Simulation summary

V₄Rh [I4/m, No. 87], lattice fixed to that of Ta₄Rh by SevenNet-l3i5 (machine-learned potential) (remark: doubtful: it relaxed to a cell whose proportions differ from the given one's by over 8%) → lowest q = 0 optical phonon frequency ν_opt (minus sign if imaginary) -99.96 1/cm
NbZr₅C₆ [P3̄m1, No. 164], lattice fixed to that of NbTi₅C₆ by DFT (PBEsol) → lowest q = 0 optical phonon frequency ν_opt (minus sign if imaginary) 134.7 1/cm
CdZn₄SeTe₄ [R3m, No. 160], ε_biax = -2.4% in the (101̄0) plane by Stillinger-Weber (force field) → lowest q = 0 optical phonon frequency ν_opt (minus sign if imaginary) 34.94 1/cm
HfTiN₂S [I4mm, No. 107], +1% equibiaxial strain in (001), other strain components zero by HSE06 hybrid DFT → lowest q = 0 optical phonon frequency ν_opt (minus sign if imaginary) 68.78 1/cm